Simulation summary

SnSi7 (P-43m)
functional: GFN1-xTB (tight binding)
cell volume (8 atoms): 183.7 Å³

ErCrO₄ (I4₁/a)
functional: r2SCAN+U
cell volume: 273.6 Å³
number of formula units Z: 4

La₄CuAu₂Ge (Pmm2)
functional: HISS
cell volume (8 atoms): 220.8 Å³
volume per atom: 27.60 Å³

La₆Al₁₄Sn₁₈Ge₂Sb₁₉ (P3̄m1)
functional: r2SCAN meta-GGA
cell volume: 1882 Å³
number of formula units Z: 1

NbTi₅C₂N₂ (C2)
functional: r2SCAN meta-GGA
cell volume: 235.3 Å³
number of formula units Z: 2

Hf₃O₄ (P2₁)
functional: r2SCAN meta-GGA
cell volume: 905.8 Å³
number of atoms in the cell: 70

β-beryllium iodide
functional: HSE06+D3
cell volume: 2980 Å³
number of atoms in the cell: 96

Sc₅As₄S (Immm)
functional: r2SCAN meta-GGA
cell volume (20 atoms): 399.2 Å³
volume per atom: 19.96 Å³

Be₂Zn₄S₂TeSe₃ (C2)
functional: MACE-MPA-0+D3(BJ) (machine-learned potential)
cell volume: 488.7 Å³
number of formula units Z: 2

C₂₀H₈F₁₀O₄ (P1̄)
functional: r2SCAN+rVV10
cell volume (42 atoms): 433.4 Å³
volume per atom: 10.32 Å³

CdZn₃S₃Te (P3m1)
functional: r2SCAN-L
cell volume: 184.5 Å³
number of atoms in the cell: 8

rock-salt YS (Fm-3m)
functional: optB86b-vdW
cell volume (Z = 4): 166.1 Å³

RbGaSn₂O₆ (C2/m)
functional: r2SCAN meta-GGA
cell volume: 572.4 Å³
number of formula units Z: 4

BaPd₃As₂ (C2/m)
functional: r2SCAN meta-GGA
cell volume (24 atoms): 487.0 Å³

Ni₅ZnGa₂ (Cmmm)
functional: r2SCAN meta-GGA
cell volume: 182.1 Å³
number of formula units Z: 2

TiTaAl2 (Cmmm)
functional: SCAN
cell volume: 128.8 Å³
number of atoms in the cell: 8

Pb₂Th₃O₈ (P4/mmm)
functional: r2SCAN meta-GGA
cell volume: 245.3 Å³
number of formula units Z: 1

Ca₄Pt₄CuAg (Pmmm)
functional: r2SCAN meta-GGA
cell volume (10 atoms): 209.8 Å³

Hf2VS3Se3 (Cm)
functional: rVV10
cell volume (18 atoms): 406.4 Å³

NiCu₃ (R3̄m)
functional: r2SCAN meta-GGA
cell volume (hexagonal axes): 267.0 Å³
number of atoms in the cell: 24

Mn₄CuGaC₂ (P6̄m2)
functional: MACE-MPA-0 (machine-learned potential)
cell volume (Z = 1): 87.47 Å³
volume per atom: 10.93 Å³

CdHgS₂ (P3m1)
functional: SevenNet-l3i5 (machine-learned potential)
cell volume: 106.8 Å³
number of formula units Z: 1
volume per atom: 26.70 Å³

Ce₂Fe₁₇H₃ (R3̄m)
functional: r2SCAN meta-GGA
cell volume (hexagonal axes): 806.5 Å³
number of formula units Z: 3

argyrodite Li₆PO₅Br
functional: SevenNet-l3i5 (machine-learned potential)
cell volume (52 atoms): 591.2 Å³

Sc₄SiGeS₂ (I4̄m2)
functional: PET-OMat-S (machine-learned potential)
cell volume: 309.0 Å³
number of formula units Z: 2
volume per atom: 19.31 Å³

B2 TiRu (Pm3̄m)
functional: DFT (PBEsol)
cell volume (2 atoms): 28.21 Å³
volume per atom: 14.11 Å³

Ba3Sc4O9 (R-3m)
functional: r2SCAN+rVV10
cell volume (hexagonal axes, Z = 3): 684.5 Å³

orthorhombic KCNS
functional: PET-OMat-S (machine-learned potential)
cell volume: 356.0 Å³
number of atoms in the cell: 16

Ba7BiCu4Ir4O24 (P-4)
functional: r2SCAN+U
cell volume: 1070 Å³
number of atoms in the cell: 80

antifluorite lithium selenide
functional: r2SCAN meta-GGA
cell volume: 214.8 Å³
number of atoms in the cell: 12

GaAlO3 (Cc)
functional: BLYP
cell volume (20 atoms): 272.1 Å³

ordered NiGe₀.₅Si₀.₅ (Pmn2₁)
functional: DFT-LDA
cell volume: 97.58 Å³
number of atoms in the cell: 8
volume per atom: 12.20 Å³